Pt2GeSiTe2 in P21 was studied in r2SCAN, where its E_form equals -0.49 eV/atom.
Be6Cr6Hf in Immm (ISPIN = 1) was studied in r2SCAN, where its E_form equals 0.10 eV/atom.
ScP3O9 in P-6c2 was studied in r²SCAN0, where its E_form equals -2.76 eV/atom.
Within r2SCAN, Cs3SbS4 in Cmc2_1 is found to have an E_form of -1.09 eV/atom.
Within r2SCAN, AuPd2Hf in Pmmn is found to have an E_form of -0.74 eV/atom.
Within r2SCAN, Li2YSbS4 in C2 is found to have an E_form of -1.44 eV/atom.
Within r²SCAN+rVV10, Mg2BaSb2 in I4/mmm is found to have an E_form of -0.92 eV/atom.
Sn2Pb3Cs in P-3m1 was studied in r²SCAN+rVV10, where its E_form equals -0.12 eV/atom.
Cd6Mg2S3Se5 in Cm was studied in PBEsol (remark: doubtful: it includes the strain energy of another functional's geometry), where its E_form equals -0.75 eV/atom.
Within PBEsol, A15 PtV3 in Pm-3n is found to have an E_form of -0.45 eV/atom.
Within MACE-MPA-0 (machine-learned potential), Ru2GeTa in P4/mmm is found to have an E_form of -0.34 eV/atom.
CoLaSrO4 in C2 was studied in r²SCAN+U, where its E_form equals -2.72 eV/atom.
SnCa3Ge2Te6 in Pm was studied in r²SCAN+rVV10, where its E_form equals -1.00 eV/atom.
Within r²SCAN+rVV10, K2Ag2SiTe4 in P2/c is found to have an E_form of -0.56 eV/atom.
CaLiSb in P-62m was studied in r2SCAN, where its E_form equals -1.10 eV/atom.
Within r²SCAN+rVV10, U2N2ICl in P4mm is found to have an E_form of -1.83 eV/atom.
PtSrGe in Pnma was studied in PBE, where its E_form equals -0.79 eV/atom.
Within PBE, Cr2ZrH2 in I-4 is found to have an E_form of -0.11 eV/atom.
Within r2SCAN, LuSF in P4/nmm is found to have an E_form of -3.23 eV/atom.
Within r2SCAN, CsAuO2 in Cmcm is found to have an E_form of -0.89 eV/atom.
Within r²SCAN+rVV10, AgAlCl4 in I-4 is found to have an E_form of -1.45 eV/atom.
Mn2SiO4 in P-42m was studied in r2SCAN, where its E_form equals -2.35 eV/atom. Measurements on Mn2SiO4 (Pnma) find a formation enthalpy of -1730.5 kJ/mol (298 K).
Within r²SCAN+rVV10, BiGeVO6 in P312 is found to have an E_form of -2.00 eV/atom.
Within r2SCAN, Rh2ThGe2 in P4/nmm is found to have an E_form of -0.94 eV/atom.